Simulation summary

At the DFT (PBEsol) level, Pt4BaSi4 [I4/m, #87] shows a unit cell volume (Z = 2) of 327.7 Å³ and a volume per atom of 18.21 Å³.